compound; symmetry; theory; result
rhombohedral WMoIn2N6; #146; mBEEF; volume of the unit cell (hexagonal axes, 30 atoms) 368.7 Å³
cubic NiS2; #227; r²SCAN+rVV10; "unit cell volume 813.6 Å³; number of formula units Z 16; volume per atom 16.95 Å³"
tetragonal MoTl2O6; #142; r²SCAN; "cell volume 997.9 Å³; number of atoms in the cell 72; volume per atom 13.86 Å³"
orthorhombic CuRhMo2; #47; GAM; "unit cell volume 57.67 Å³; number of formula units Z 1"
Co2NiCu; P21/m; EAM (force field); unit-cell volume (Z = 2) 89.86 Å³
cubic AcAgCs2Cl6; #225; r²SCAN+rVV10; unit-cell volume (Z = 4) 1349 Å³
orthorhombic La2OS2; #72; GGA-PBEsol; "conventional cell volume (Z = 4) 433.6 Å³; volume per atom 21.68 Å³"
AgNi3Cu3Al; R3m; EAM (force field); "unit-cell volume (hexagonal axes, Z = 3) 315.6 Å³; volume per atom 13.15 Å³"
tetragonal Ag4Ta; #87; GGA-PBEsol; volume of the conventional unit cell (Z = 2) 166.5 Å³
hexagonal ReMoSe4; #187; DFT-LDA; unit cell volume (6 atoms) 113.8 Å³
monoclinic (C2H7ON4)(C2N3); #15; r²SCAN+rVV10; "cell volume V 1427 Å³; number of formula units Z 8"
monoclinic Li2Na3Cl5; #12; AM05; "unit cell volume 413.0 Å³; number of formula units Z 2"